Computed values

Calculations on Th3P4-type La₃Se₄ with HSEsol yield a cell volume V (Z = 4) of 720.7 Å³.
With PET-MAD-S 1.6+D3(BJ) (machine-learned potential), we obtain for CsMgTlCl6 in P312 a unit cell volume of 292.5 Å³ and a number of atoms in the cell of 9.
With r²SCAN+rVV10, we obtain for HNiSe2 in Pmn21 a cell volume V of 134.6 Å³ and a number of formula units Z of 2.
Calculations on BaAg2SnTe3Se in P1 with r²SCAN yield a conventional cell volume of 265.2 Å³, a number of atoms in the cell of 8 and a volume per atom of 33.15 Å³.